Eu (Im-3m) | BEEF-vdW | volume of the conventional unit cell 90.10 Å³ | number of atoms in the cell 2